U2Pt2Sn (P4/mbm) by DFT (LDA) (remark: other calculations of this phase find no net moment) => net moment 3.36 μB/formula unit
PaV2Si2C (I4/mmm) by DFT (r2SCAN) => net moment 0.00 μB/formula unit
TiNb2Te6 (C2/m) by vdW-DF3-opt2 => magnetic moment per formula unit 0.00 μB
Rb3WCl2F6 (P-3m1) by r2SCAN+U => total magnetic moment per formula unit 0.00 μB
Sr12MgZn5 (Immm) by DFT (r2SCAN) => total spin moment 0.01 μB per formula unit
Nb5CrRu10C4 (P4/m) by DFT-PBE (remark: another spin order may be lower) => magnetic moment 2.8 μB/formula unit
Zn2Sn2Sb3P (C2) by r2SCAN+rVV10 => total magnetic moment 0.00 μB per formula unit
Y2CrS4 (Pca21) by DFT (r2SCAN) => total spin moment per formula unit 0.00 μB